First-principles data

ordered AuSI0.5Br0.5 (P1) was studied in HSE06+D3(BJ), where its largest normal-mode wavenumber at the simulation cell's Brillouin-zone center equals 464.5 cm-1 and its enthalpy of mixing ΔH_mix from the P-1 end members AuSBr and AuSI equals -2.438 meV/atom.

Al3GaSiO8 (Cm) was studied in r²SCAN, where its largest normal-mode wavenumber at the simulation cell's Brillouin-zone center equals 940.1 cm-1 and its enthalpy of mixing ΔH_mix from the C2/m end members Al4SiO8 and Ga4SiO8 equals 9.206 meV/atom.